Computed values

Task: estimate the r2SCAN result for TaZrBa2O6 (Fm-3m, #225).
Answer: volume of the unit cell (Z = 4) 571.2 Å³ and volume per atom 14.28 Å³

Q: What does r2SCAN give for Al4CuNi2Pt (P4mm, #99)?
A: The volume of the unit cell is 101.6 Å³ and the number of atoms in the cell is 8.